Mn1 Ta5 [P4/mmm] by DFT (r2SCAN) → states at Fermi level with spin-orbit coupling 0.84 per eV per atom, cohesive energy with spin-orbit coupling 6.80 eV/atom